Compound  Space group  Case  Functional  Remark  Result  measured
CdSiP2 chalcopyrite  -  -  r2SCAN+rVV10  -  formation energy -0.28 eV atom⁻¹  formation enthalpy -108.8 kJ/mol
AgCu2PS4  I-42m  strontium substitutional on silver, in the growth that favours it most  r2SCAN with HSE06 band edges  -  defect formation energy at mid-gap 1.99 eV  -
C2H2KN5O2  P2_1/c  -  r2SCAN+rVV10  -  incompressibility 20 GPa  -
YPd2B2C  I4/mmm  -  DFT-r2SCAN  -  formation energy -0.55 eV atom⁻¹  -
CaScSb  I4/mmm  -  r2SCAN+rVV10  -  modulus of rigidity 35.1 GPa; Young's modulus 86.5 GPa; Poisson's coefficient ν 0.23; density 4.19 g cm⁻³; bulk modulus B 53.7 GPa; universal anisotropy factor AU 0.16  -
La4PTeS2  P2/m  -  r2SCAN+rVV10  -  formation energy -2.15 eV atom⁻¹  -
Ti2PdPtGe2  Pm  -  r2SCAN + spin-orbit coupling  -  bandgap (r2SCAN, SOC included) 0.84 eV  -
SrV2F6  P-31m  -  r2SCAN+U  -  electron density-of-states effective mass 0.56 mₑ; conduction-band effective DOS at 300 K 1.1e+19 per cm³; ΔE to next CB (same spin) 1.43 eV; splitting between the top valence band and the next same-spin band 0.00 eV  -
Sb4Se4I3Cl  Cm  -  PET-OMat-S+D3(BJ) (machine-learned potential)  -  formation energy -0.50 eV atom⁻¹  -
NaTi4Te8  R-3m  -  r2SCAN+rVV10  the magnetic order is undecided  net magnetization 0.09 μB/atom  -
shimazakiite-4O (Ca2B2O5)  -  -  DFT-r2SCAN  -  largest component of the Pockels tensor 0.05 pm/V; largest product of the cubed refractive index and the Pockels coefficient 0.23 pm/V; largest electro-optic n³r normalised to the permittivity along the field 0.03 pm/V  -
FrF3  P2_12_12_1  -  DFT-r2SCAN  -  principal EFG component Vzz at the Fr site -11.2 ×10²¹ V/m²; EFG asymmetry parameter η at the Fr site 0.20  -
ScZrVFe3  P63mc  double counting: fixed, bands: pbesol, kelvin: 600  PBEsol+DMFT at 600 K with a fixed double counting  -  magnetic-ion contribution to the states at the poorer edge of the DMFT gap (0 if there is no gap or a wide band sets it) 0.00 %  -
CaGeO3 perovskite  Pnma  -  DFT-r2SCAN  -  F_vib(50 K) 68 meV atom⁻¹; F_vib(100 K) 67 meV atom⁻¹; F_vib(200 K) 61 meV atom⁻¹; F_vib(298 K) 46 meV atom⁻¹; F_vib(600 K) -33 meV atom⁻¹; F_vib(1000 K) -193 meV atom⁻¹  -
ordered Mg2.5Zn0.5N2  Pmmn  holes  HSE06 + spin-orbit coupling  -  (S²σ/τ)_max at T = 300 K 26 ×10¹⁰ W/(m K² s); (S²σ/τ)_max at T = 600 K 46 ×10¹⁰ W/(m K² s); (S²σ/τ)_max at T = 900 K 58 ×10¹⁰ W/(m K² s)  -
Ti4GeC2  Cmcm  -  DFT-r2SCAN  -  C11 327 GPa; C12 135 GPa; C13 116 GPa; C22 287 GPa; C23 127 GPa; C33 308 GPa  -